Mn-Au-Zn compound MnAuZn2 in I-4m2, (100)-oriented surface, film thickness 6.0 Å
functional: HSE12s
density of states within about 0.2 eV of the Fermi level: 0.283 states/eV per atom
largest spin moment on one atom: 4.696 μB